DFT-HSE06 run on Sr3B2S6 in C2/c, Nd substituting for Sr, 8f site at (0.16, 0.49, 0.59) (remark: further charges may be stable; 4f levels left out) finished: (1+/0) CTL above the VBM = 2.71 eV, (1+/0) CTL below the CBM = 0.59 eV
DFT-HSE06 run on CaGaO(BO3) in Ccc2, vacant O site, on the 8d position, fractional coordinates 0.15, 0.37, 0.73 (remark: further charges may be stable) finished: (2+/0) CTL above the VBM = 3.34 eV, (2+/0) CTL below the CBM = 2.52 eV
r2SCAN with HSE06 band edges run on diamond-cubic Ge in Fd-3m, interstitial Li finished: (1+/0) CTL above the VBM = 0.76 eV, (1+/0) CTL below the CBM = 0.00 eV [lab value: Ge (Fd-3m): defect level below the conduction band 0.0093 eV (for Li, donor, interstitial), defect level below the conduction band 0.0093 eV (for Li, donor, interstitial, dilute limit)]
r2SCAN with HSE06 band edges run on Cd2BeO3 in Cmc2_1, vacant Cd site finished: (1-/2-) CTL above the VBM = 1.35 eV, (1-/2-) CTL below the CBM = 0.79 eV
DD-RSH-CAM run on HgCd3S4 in P-43m, vacant S site finished: (2+/0) CTL above the VBM = 1.45 eV, (2+/0) CTL below the CBM = 0.66 eV
DD-RSH-CAM run on Ga2TeS2 in I4_1md, H at an interstitial site finished: (1+/1-) CTL above the VBM = 2.13 eV, (1+/1-) CTL below the CBM = 1.36 eV
r2SCAN+rVV10 with HSE06 band edges run on h-BN in P63/mmc, N on B's site (remark: further charges may be stable; The perfect crystal gains by a distortion that a defect or a carrier set off in another calculation, so it is probably unstable at 0 K, and these numbers are for the undistorted form) finished: (2+/1+) CTL above the VBM = 0.36 eV, (2+/1+) CTL below the CBM = 4.51 eV, (1+/0) CTL above the VBM = 1.86 eV, (1+/0) CTL below the CBM = 3.01 eV
r2SCAN with HSE06 band edges run on NiAs-type barium monoxide in P6_3/mmc, vacant Ba site finished: (1-/2-) CTL above the VBM = 0.72 eV, (1-/2-) CTL below the CBM = 3.09 eV
r2SCAN+rVV10 with HSE06 band edges run on K2AgAs3Se6 in P2_1/c, Ag on the As site, atomic position 4e: 0.28, 0.09, 0.66 finished: (1+/0) CTL above the VBM = 0.11 eV, (1+/0) CTL below the CBM = 2.03 eV, (0/1-) CTL above the VBM = 0.82 eV, (0/1-) CTL below the CBM = 1.32 eV, (1-/2-) CTL above the VBM = 1.08 eV, (1-/2-) CTL below the CBM = 1.06 eV
DFT-HSE06 run on gallium-oxygen glass (40 at.% Ga and 60 at.% O), Ca substituting for Ga, arithmetic mean over sites (remark: this method failed its lab check; a learned potential made the glass) finished: (0/1-) CTL above the VBM = 1.08 eV, (0/1-) CTL below the CBM = 2.67 eV
DD-RSH-CAM run on SrBiS2F in P4/nmm, F on the S site, Wyckoff site 2c, atomic coordinates 0.25, 0.25, 0.81 (remark: further charges may be stable; By its imaginary polar vibration the perfect crystal would distort at 0 K, and these numbers are for the undistorted form) finished: (1+/0) CTL above the VBM = 1.17 eV, (1+/0) CTL below the CBM = 0.00 eV
DFT-HSE06 run on ZnSeO3 in Pnma, N on O's site, site 8d at 0.19 0.08 0.37 finished: (3+/2+) CTL above the VBM = 0.86 eV, (3+/2+) CTL below the CBM = 4.31 eV, (0/1-) CTL above the VBM = 1.74 eV, (0/1-) CTL below the CBM = 3.43 eV